Simulation summary

With DFT-r2SCAN, we obtain for Rb2AgAsF6 (Fm-3m) (on the lattice of Rb2NaAsF6) a min. optical phonon freq. at Γ (imag. as negative) of -66.47 1/cm, an average high-frequency dielectric constant of 2.990, a n_avg (long-wavelength limit, mean over directions) of 1.729 and a birefringence Δn (n_e − n_o) of 0.000.
With r²SCAN+rVV10, we obtain for Sn3S5Se (R3) a min. optical phonon freq. at Γ (imag. as negative) of 73.02 1/cm.
With DFT-r2SCAN, we obtain for Ga3AlAs2Sb2 (R3m) (+2% uniaxial strain along [1-100]) a min. optical phonon freq. at Γ (imag. as negative) of 41.86 1/cm.
With DFT-PBEsol, we obtain for CaAgAs (I4/mmm) (on the lattice of CaLiAs) a min. optical phonon freq. at Γ (imag. as negative) of 77.45 1/cm.
With DFT-r2SCAN, we obtain for SrBi2O4 (C2/m) a min. optical phonon freq. at Γ (imag. as negative) of 61.62 1/cm, an average high-frequency dielectric constant of 4.437 and a n_avg (long-wavelength limit, mean over directions) of 2.106.
Calculations on GdGa3O6 (R3) (+1.2% uniaxial strain along [0001]) with DFT-PBEsol yield a min. optical phonon freq. at Γ (imag. as negative) of 124.3 1/cm.
With DFT-PBEsol, we obtain for Sc4O (Pm-3m) a min. optical phonon freq. at Γ (imag. as negative) of 213.7 1/cm.
With DFT-r2SCAN, we obtain for Ti2Mg (I4/mmm) a min. optical phonon freq. at Γ (imag. as negative) of 153.4 1/cm.
With DFT-PBEsol, we obtain for Cd2Hg2SSe3 (P3m1) a min. optical phonon freq. at Γ (imag. as negative) of 20.26 1/cm, an isotropic average of the lattice thermal conductivity tensor at room temperature of 1.230 W/(m K), an in-plane (⊥ c) lattice thermal conductivity at room temperature of 1.414 W/(m K), a κ_ph ∥ c at room temperature of 0.861 W/(m K) and a mean κ_lat of the monoisotopic crystal at room temperature of 1.240 W/(m K).
Calculations on Y2Se3 (Fddd) with MACE-MPA-0 (machine-learned potential) yield a min. optical phonon freq. at Γ (imag. as negative) of 41.53 1/cm.
Calculations on CuZn2WAs4 (I-42m) with DFT-PBEsol yield a min. optical phonon freq. at Γ (imag. as negative) of 43.05 1/cm.
Calculations on Mn2InGa (P4/mmm) (on the lattice of Ti2InGa) with PET-OMat-S (machine-learned potential) yield a min. optical phonon freq. at Γ (imag. as negative) of 70.96 1/cm.
With PET-MAD-S 1.6 (machine-learned potential), we obtain for Cu3AlS4 (I-42m) (+0.75% uniaxial strain along [001]) a min. optical phonon freq. at Γ (imag. as negative) of 94.31 1/cm.
Calculations on SrPdGa (P-6m2) with DFT-PBEsol yield a min. optical phonon freq. at Γ (imag. as negative) of 92.97 1/cm, a phonon-limited in-plane resistivity ρ_ab at room temperature of 22.31 μΩ cm, a phonon-limited resistivity along the c axis at room temperature of 44.13 μΩ cm, a λ of 0.695 and an electronic mean free path ℓ at room temperature of 4.966 nm.
Calculations on rock-salt YN (Fm-3m) (+1.5% uniaxial strain along [001]) with DFT-r2SCAN yield a min. optical phonon freq. at Γ (imag. as negative) of 132.5 1/cm.
Calculations on Ru2Ni (Cmcm) with DFT-PBEsol yield a min. optical phonon freq. at Γ (imag. as negative) of 135.7 1/cm.
With CAM-B3LYP, we obtain for Ba2CuAuO4 (C2/m) a min. optical phonon freq. at Γ (imag. as negative) of 43.14 1/cm.
Calculations on Mg3SnTe4 (I-42m) with DFT-PBEsol yield a min. optical phonon freq. at Γ (imag. as negative) of 32.50 1/cm.
With rigid-ion Morse (force field), we obtain for Ni2GeO4 (Fd-3m) (at 12 GPa) a min. optical phonon freq. at Γ (imag. as negative) of 180.9 1/cm.
Calculations on BaMg2As2 (Fddd) with DFT-r2SCAN yield a min. optical phonon freq. at Γ (imag. as negative) of 40.41 1/cm, an isotropic average of the lattice thermal conductivity tensor at room temperature of 1.465 W/(m K) and a mean κ_lat of the monoisotopic crystal at room temperature of 1.477 W/(m K).
Calculations on Ca2CuO3 (Immm) (+1% biaxial strain in the (100) plane) with DFT-PBEsol yield a min. optical phonon freq. at Γ (imag. as negative) of 159.3 1/cm.
Calculations on BaAg2Si2 (I4/mmm) (-1% biaxial strain in the (110) plane) with DFT-r2SCAN yield a min. optical phonon freq. at Γ (imag. as negative) of 65.20 1/cm.
With PET-OMat-S (machine-learned potential), we obtain for MgCdSn2P2As2 (P1) (+3% uniaxial strain along [100]) a min. optical phonon freq. at Γ (imag. as negative) of 58.57 1/cm.
Calculations on Al6TeO12 (R-3) with HSEsol yield a min. optical phonon freq. at Γ (imag. as negative) of 244.1 1/cm.